DFT results

PET-OMAD-S+D3(BJ) (machine-learned potential) predicts that Ga3 P2 Sb1 (space group P3m1) has a volume of the unit cell of 131.7 Å³ and a number of atoms in the cell of 6.
HSE06 predicts that LaGa2Si2 (space group P-3m1) has a unit cell volume of 109.1 Å³ and a number of atoms in the cell of 5.